Crystal, Space group, Case, Theory, Mean density of states in a window of roughly ±0.4 eV centred on E_F [states/eV per atom], Spin polarisation in the vicinity of the Fermi level [%], Total magnetization of the cell [μB], Largest single-site spin moment (m_max) [μB]
ZnAg2CaF8, "C2/m, no. 12", "neutral interstitial Cu, 24 atoms per supercell", r2SCAN meta-GGA, 0.236, -70.37, 3, 0.765